First-principles data

Calculations on neptunium diantimonide (NpSb₂) (space group No. 64) with DFT (LDA) (remark: other calculations of this phase find no net moment) yield a magnetic moment of 3.71 μB per formula unit. Calculations on Ga₈RhO₁₂F₃ (space group No. 147) with r2SCAN+rVV10 yield a magnetic moment of 0.00 μB per formula unit. Calculations on L12-ordered CoPt₃ with hybrid DFT (HSE06) yield a magnetic moment of 3.46 μB per formula unit. Calculations on Sc5Pd4Pt5ZnSn4 (space group I-4) with DFT (r2SCAN) yield a magnetic moment of 0.00 μB per formula unit.